Calculated properties

BaScAu [P4/nmm]
functional: DFT-r2SCAN
net spin moment: 0.0 μB per atom

C18H6Br2Cl6N [P-1]
functional: r2SCAN+rVV10
net spin moment: 0.0 μB per atom